When NiAlPSe (No. 160) is calculated with DFT-PBEsol, the cell volume V (hexagonal axes) is 230.1 Å³, the number of atoms in the cell is 12 and the volume per atom is 19.17 Å³.
When CuMoO4 (Cmcm) is calculated with DFT-r2SCAN, the cell volume V (24 atoms) is 306.2 Å³ and the volume per atom is 12.76 Å³.
When full-Heusler Ru2VSi is calculated with AM05, the cell volume V (Z = 4) is 201.3 Å³ and the volume per atom is 12.58 Å³.
We ran BLYP on Y2AuZn (No. 225) and found that its cell volume V (16 atoms) is 381.1 Å³.
We ran DFT-r2SCAN on NaHg2AcF8 (No. 10) and found that its cell volume V is 186.4 Å³ and its number of atoms in the cell is 12.
We ran DFT-r2SCAN on LaPdGa11 (No. 12) and found that its cell volume V (26 atoms) is 477.9 Å³.
We ran DFT-r2SCAN on rock-salt HgSe (No. 225) and found that its cell volume V is 190.1 Å³, its number of atoms in the cell is 8 and its volume per atom is 23.76 Å³.
We ran DFT-PBE on ScTi2B2O (No. 65) and found that its cell volume V (12 atoms) is 130.6 Å³.
When MgHg5Se2Te4 (P3m1) is calculated with DFT-PBEsol (remark: doubtful), the cell volume V (12 atoms) is 389.8 Å³.
We ran DFT-r2SCAN on FeTeSe (P2/m) and found that its cell volume V (Z = 2) is 113.8 Å³.
We ran MS-PBEl on Hf2Ga3 (No. 63) and found that its cell volume V is 353.2 Å³, its number of atoms in the cell is 20 and its volume per atom is 17.66 Å³.
We ran DFT-PBE on 2H-Au and found that its cell volume V (2 atoms) is 36.04 Å³ and its volume per atom is 18.02 Å³.
When rock-salt PbTe (Fm-3m) is calculated with optB88-vdW, the cell volume V (Z = 4) is 281.7 Å³ and the volume per atom is 35.21 Å³.
We ran PBE+D3(BJ) on AlB3N4 (No. 44) and found that its cell volume V is 157.7 Å³ and its number of atoms in the cell is 16.
We ran DFT-r2SCAN on Sr3B2N4 (No. 65) and found that its cell volume V (Z = 6) is 893.7 Å³.
We ran PBE+D3(BJ) on PbO (No. 31) and found that its cell volume V is 75.48 Å³, its number of atoms in the cell is 4 and its volume per atom is 18.87 Å³.